DFT results

SrMgGe (Pnma, No. 62) / r2SCAN / electron Frohlich coupling: 0.451 / electron polaron binding: 9.8 meV / mean longitudinal polar phonon: 22 meV
CaLaAsSe (R3m, No. 160) / r2SCAN+rVV10 and r2SCAN / electron Frohlich coupling: 0.973 / electron polaron binding: 27 meV / electron polaron mass: 0.43 m_e / hole Frohlich coupling: 1.33 / hole polaron binding: 37 meV / hole polaron mass: 0.97 m_e
In$_{2}$AlF$_{9}$ (P321, No. 150) / r2SCAN / electron Frohlich coupling: 4.25 / electron polaron binding: 210 meV / electron polaron mass: 1.5 m_e / mean longitudinal polar phonon: 46 meV
K$_{3}$BP$_{2}$ (C2/c, No. 15) / r2SCAN+rVV10 and r2SCAN / electron Frohlich coupling: 2.72 / electron polaron binding: 70 meV / electron polaron mass: 1.3 m_e / hole Frohlich coupling: 3.57 / hole polaron binding: 93 meV / hole polaron mass: 3.0 m_e
Sr2CaAsN (P4/mmm) / r2SCAN+rVV10 and r2SCAN / electron Frohlich coupling: 1.06 / electron polaron binding: 32 meV / electron polaron mass: 0.23 m_e / hole Frohlich coupling: 1.40 / hole polaron binding: 42 meV / hole polaron mass: 0.49 m_e
Ba3MgSb2O9 (P63/mmc) / r2SCAN / electron Frohlich coupling: 2.33 / electron polaron binding: 121 meV / electron polaron mass: 0.65 m_e / hole Frohlich coupling: 4.58 / hole polaron binding: 247 meV / hole polaron mass: 5.3 m_e
AgCuAl$_{2}$O$_{4}$ (P$\bar{6}$m2, No. 187) / r2SCAN / electron Frohlich coupling: 1.17 / electron polaron binding: 84 meV / electron polaron mass: 1.1 m_e / hole Frohlich coupling: 3.15 / mean longitudinal polar phonon: 72 meV
Sr$_{2}$SnSe$_{3}$F$_{2}$ (Pnma, No. 62) / r2SCAN / electron Frohlich coupling: 2.12 / electron polaron binding: 62 meV / electron polaron mass: 0.91 m_e / mean longitudinal polar phonon: 28 meV